Computed values

Task: estimate the r²SCAN+D4 result for TiNbTe₄ [C2/m, monoclinic].
Answer: unit cell volume (Z = 6) 990.7 Å³

Q: What does DFT-PBE give for Nb₂Ru₅SnB₂ [P4/mbm, tetragonal]?
A: The unit cell volume (Z = 2) is 271.8 Å³ and the volume per atom is 13.59 Å³.

Task: estimate the DFT-r2SCAN result for YRuO₃ [Pnma, orthorhombic].
Answer: cell volume 228.6 Å³, number of atoms in the cell 20 and volume per atom 11.43 Å³

Q: What does r²SCAN+rVV10 give for KTl₂VSe₄ [I4̄2m, tetragonal]?
A: The conventional cell volume (Z = 2) is 465.8 Å³.